First-principles data

Q: What does HSE06 give for LaCu₂P₂ (space group I4/mmm)?
A: The conventional cell volume is 169.7 Å³ and the number of atoms in the cell is 10.